DFT results

defect chalcopyrite HgAl₂Se₄, Hᵢ, at the allowed chemical potentials that minimize its formation energy | r2SCAN with HSE06 band edges | formation energy with Fermi level at valence band top (charge +1) -0.18 eV | formation energy with Fermi level at valence band top (charge -1) 3.78 eV